DFT results

TiN(001)/ZrO₂(100) (polar orthorhombic hafnia type) | r2SCAN+rVV10 (remark: this method failed a lab check: a work of adhesion's change between two substrates) | equilibrium wetting angle θ_eq: 90.6 °